DFT results

NiPt$_5$ [No. 123]
functional: r2SCAN+SOC
magnetic anisotropy constant: -1.39 MJ/m³
magnetic anisotropy energy: -0.76 meV per magnetic atom
spin magnetisation: 0.38 T

RbBa$_2$O$_6$At [No. 148]
functional: DFT-PBEsol
lowest optical phonon at the zone centre (negative if imaginary): 70.41 cm⁻¹
mean electronic relative permittivity: 3.855
long-wavelength refractive index (mean over directions): 1.964
birefringence (extraordinary less ordinary index): -0.002

tetragonal AgIn$_5$Se$_8$(001) on top of monoclinic Sb$_2$AsS$_2$(20$\bar{1}$)
functional: r2SCAN+rVV10
work of separation: 0.41 J/m²
shortest distance across: 2.62 Å
interface dipole: 0.65 eV

Na$_2$InAsTe$_4$ [No. 10]
functional: r2SCAN+rVV10
electrons per atom (filled shells, As 4p): 2.9
band centre from the valence band top (filled shells, As 4p): -3.68 eV
electrons per atom (filled shells, Te 5s): 1.8
band centre from the valence band top (filled shells, Te 5s): -10.41 eV
electrons per atom (filled shells, Te 5p): 4.5
band centre from the valence band top (filled shells, Te 5p): -1.86 eV

ordered Nb$_3$In$_{0.25}$Al$_{0.75}$ [No. 47]
functional: DFT-r2SCAN
electrons per atom (filled shells, Nb 4d): 4.3
band centre from the Fermi level (filled shells, Nb 4d): -1.82 eV
electrons per atom (filled shells, In 5s): 1.0
band centre from the Fermi level (filled shells, In 5s): -6.54 eV
electrons per atom (filled shells, In 5p): 2.3
band centre from the Fermi level (filled shells, In 5p): -2.58 eV

Tl$_2$HgUS$_4$ [No. 10]
functional: r2SCAN+rVV10
formation energy: -0.7 eV/atom

BaAlGeF [No. 129]
functional: DFT-r2SCAN
bulk modulus: 54 GPa

Ga7AlP8 [F-43m], interstitial H
functional: r2SCAN with HSE06 band edges
transition level above valence band (+1/-1): 1.21 eV
transition level below conduction band (+1/-1): 1.06 eV

GaNbO$_4$ [No. 1], P1-ordered, unlike-pair fraction 65%
functional: DFT-PBEsol
remark: doubtful: it relaxed to a cell whose proportions differ from the given one's by over 8%
formation energy: -2.4 eV/atom

LiGaS$_2$ [No. 33], (110)-oriented surface
functional: DFT-r2SCAN
remark: may be polar
surface energy: 0.6 J/m2

CaMnSe2O8 [C2/m]
functional: SCAN+rVV10
formation energy: -1.6 eV/atom

AcRh$_2$O$_6$ [No. 162]
functional: r2SCAN shifted to the HSE06 gap
computed onset above band gap: 0.05 eV
onset of direct absorption at 10 per μm: 0.52 eV
direct absorption at 589 nm: 4.5 per μm
efficiency of an ideal solar cell 0.5 μm thick by direct absorption: 13.1 %

hexagonal WS$_2$(0001) on tetragonal CuInS$_2$(101)
functional: r2SCAN+rVV10 with HSE06 band edges
valence offset (film less substrate): 0.528 eV
conduction offset (film less substrate): 0.844 eV

RbNiUS$_3$ [No. 63]
functional: DFT-r2SCAN
site moments (Ni): -0.72 μB
site moments (U): 1.74 μB

Li$_2$Si$_2$O$_5$ [No. 60]
functional: DFT-r2SCAN
mean electron effective mass: 0.56 m_e

K$_2$InF$_5$ [No. 123]
functional: DFT-r2SCAN
remark: without LO-TO splitting
highest zone-center phonon frequency: 580 cm-1

β-Si$_3$N$_4$
functional: DFT-r2SCAN
lattice constant a: 7.606 Å
lattice constant c: 2.906 Å
density: 3.201 g/cm³
mean distance to the nearest neighbour: 1.732 Å
shortest distance from Si to its first shell of neighbours: 1.729 Å
longest distance from Si to its first shell of neighbours: 1.736 Å
observed: a = 7.608, c = 2.911 Å (hexagonal, 298 K, hexagonal form with the shorter c axis), density 3.19 g/cm³ (β, hexagonal, theoretical density)

HgCdSeS [R3m], holes
functional: r2SCAN+SOC
remark: The undoped crystal's own electrons and holes change the coefficient by 10 μV/K or more up to 10¹⁸ per cm³ at 300 K, up to 10¹⁹ at 600 K and up to 10²⁰ at 900 K, and the second set's often at heavier doping and lower temperature too. Those values, of which some even have their sign reversed, hang on the gap, and on giving electrons and holes the same relaxation time. r2SCAN usually makes a gap too narrow. HSE06 gives these bands a gap of 0.58 eV
Seebeck coefficient at 900 K (doping 1e+18 per cm³): -91 μV/K
Seebeck coefficient at 900 K (doping 1e+19 per cm³): 14 μV/K
Seebeck coefficient at 900 K (doping 1e+20 per cm³): 255 μV/K
Seebeck coefficient at 900 K (doping 1e+21 per cm³): 124 μV/K

ZnGe$_3$C$_2$ [No. 156]
functional: PET-MAD-S 1.6 (machine-learned potential)
bulk modulus: 96 GPa

Pd$_{12}$Cu$_3$Sb$_4$ [No. 176]
functional: DFT-r2SCAN
volume: 16 Å³/atom

VPt$_{12}$Au$_3$ [No. 123], neutral vacancy on the Pt sublattice (site 1 of 5), vs. pure elements, 32 atoms/cell
functional: PET-MAD-S 1.6 (machine-learned potential)
formation energy: 1.4 eV

AgHf$_4$N$_3$ [No. 166]
functional: DFT-r2SCAN
formation energy: -1.4 eV/atom

SrGeRuO$_5$ [No. 15], at a temperature of 600 K
functional: DFT-r2SCAN
median free path (heat carriers): 9.5 nm
median speed (heat carriers): 2.9 km/s
median lifetime (heat carriers): 2.7 ps

LaInGe$_2$ [No. 123]
functional: DFT-r2SCAN
remark: metallic, and in good metals electrons carry most of the heat
bulk over shear modulus: 1.83
longitudinal sound speed: 4.06 km/s
transverse sound speed: 2.28 km/s
mean sound speed: 2.54 km/s
Debye temperature: 264 K
minimum lattice thermal conductivity: 0.58 W/(m K)